a-Ge25Se60Te15; r²SCAN+rVV10 (remark: a learned potential made the glass; this method failed its lab check; its conductivities tend to be low); Allen–Feldman (AF) thermal conductivity at T = 300 K: 0.133 W/m·K; thermal diffusivity at 300 K: 0.108 mm²/s
Sc2Si4O11 (P-1); G0W0+BSE; Eb (lowest direct exciton): 1.948 eV; photon energy of the first optically allowed exciton resonance: 5.819 eV; refractive index n at 589 nm with electron-hole interaction: 1.605
Ag2Zr3OF12 (R-3m); DFT (r2SCAN); cell volume per atom: 12.7 Å³/atom
NiCrTe4 (P2/m); r²SCAN+rVV10; Cr NQCC (absolute value): 3.33 MHz; highest ν_NQR(Cr): 1.69 MHz